Computed values

magnetite (ferrosoferric oxide) by BLYP -> cell volume (Z = 8) 609.8 Å³, volume per atom 10.89 Å³
monoclinic cupric fluoride by PET-OMATPES (a learned potential that was trained on r2SCAN), at its own relaxed structure and not DFT's -> cell volume (6 atoms) 68.16 Å³
CaSiSr (No. 189) by GAM -> cell volume (Z = 3) 274.6 Å³, volume per atom 30.51 Å³
Cs2GeCl5Br (I4mm) by DFT (r2SCAN) -> cell volume (Z = 2) 565.3 Å³, volume per atom 31.41 Å³